Computed values

Task: estimate the HSE06 result for BaScCuSe3 (Cmcm) (-3% uniaxial strain along [100]).
Answer: theoretical direct band gap 1.593 eV

Q: What does r2SCAN give for Al2S3 (I41/amd)?
A: The root-mean-square displacement of Al along one axis at 0 K is 0.052 Å and the root-mean-square displacement of S along one axis at 0 K is 0.048 Å.

Q: What does r2SCAN give for orthorhombic Ir5Mn (Cmmm)?
A: The saturation magnetization is 0.29 T and the spin polarization of the density of states at the Fermi level is 20 %.

Task: estimate the r2SCAN result for tetragonal InNiSc2 (P4/mmm).
Answer: intraband plasma frequency 4.80 eV, rms electron group velocity at E_F 5.69 ×10⁵ m/s, λ × ρ_0 12.4 ×10⁻¹⁶ Ω m², lowest plasma frequency ω_p 4.44 eV, ħω_p (max) 4.97 eV and electrical resistivity times electron mean free path (ρ·λ) for transport along the best axis 11.5 ×10⁻¹⁶ Ω m²